First-principles data

* Mn3Se2S (space group P-6m2): r2SCAN+rVV10 unit cell volume 112.7 Å³, number of atoms in the cell 6